Computed values

With r2SCAN with HSE06 band edges, we obtain for the F self-interstitial (F(i)) in orthorhombic strontium hexafluorozirconate (SrZrF6) in Cmme, #67 (in the growth that favours it most) a formation energy E_f of the defect with charge +1 for a Fermi level at the top of the valence band of 1.02 eV, a formation energy E_f of the defect with charge 0 for a Fermi level at the top of the valence band of 1.90 eV and a formation energy E_f of the defect with charge -1 for a Fermi level at the top of the valence band of 4.84 eV.
With r2SCAN+rVV10, we obtain for a neutral W-site vacancy (V(W)) in hexagonal WMoSe4 in P-6m2, #187 (W-rich) a defect formation enthalpy ΔHf of 5.36 eV.
Calculations on triclinic Li8Mn2Pa2O11 in P1, #1 with r2SCAN+U yield an energy above the ground-state hull of 36 meV/atom, a theoretical density of 5.29 g/cm^3 and a formation energy per atom including spin-orbit coupling of -2.651 eV/atom.
Calculations on Ba2AgSb3 in Fmmm with r2SCAN+rVV10 yield an optical absorption per unit volume of a small spherical particle in water between 400 and 700 nm of 14 μm²/μm³ and an optical absorption per unit volume of a small spherical particle in water between 700 and 1350 nm of 5.1 μm²/μm³.
Calculations on tetragonal TiCuAu in I4mm, #107 with DFT (r2SCAN) yield a second-order elastic constant C11 of 172 GPa, a second-order elastic constant C12 of 171 GPa, a second-order elastic constant C13 of 120 GPa, a second-order elastic constant C33 of 266 GPa, a second-order elastic constant C44 of 80.4 GPa and a second-order elastic constant C66 of 121 GPa.
With DFT (r2SCAN), we obtain for A-site-ordered perovskite NaCu3Ru4O12 a phonon free energy Fph(50 K) of 67 meV/atom, a phonon free energy Fph(100 K) of 66 meV/atom, a phonon free energy Fph(200 K) of 58 meV/atom, a phonon free energy Fph(298 K) of 43 meV/atom, a phonon free energy Fph(600 K) of -38 meV/atom and a phonon free energy Fph(1000 K) of -202 meV/atom.
With HSEsol, we obtain for monoclinic Ti2Pt3 in C2/m, #12 an average DOS within approximately ±0.2 eV of the Fermi level of 0.604 states/eV per atom.
Calculations on F on O's site in Li2O2 in P-62m (site 4h at 1/3 2/3 0.19) with r2SCAN with HSE06 band edges (remark: further charges may be stable) yield a charge-state transition level (0/-1) referenced to the VBM of 1.33 eV and a charge-state transition level (0/-1) under the CBM of 2.90 eV.
With r2SCAN+rVV10 and HSE06, we obtain for rhombohedral C8H2Mn2O6 in R-3, #148 a wavenumber of the highest-lying longitudinal polar phonon of 3193 cm-1.
With DFT (r2SCAN), we obtain for hexagonal Ni2HfSi in P6_3/mmc, #194 a second-order elastic constant C11 of 351 GPa, a second-order elastic constant C12 of 149 GPa, a second-order elastic constant C13 of 116 GPa, a second-order elastic constant C33 of 316 GPa and a second-order elastic constant C44 of 103 GPa.
Calculations on trigonal MnPtGeO6 in P-31c, #163 with r2SCAN+U yield a magnitude of the Mn spin magnetic moment with spin-orbit coupling of 2.78 μ_B and a net spin magnetisation including spin-orbit coupling of 3.01 μB per formula unit.
With DFT (r2SCAN), we obtain for trigonal Y2MgZn3 in P-3m1, #164 a volume per atom of 20.7 A^3/atom.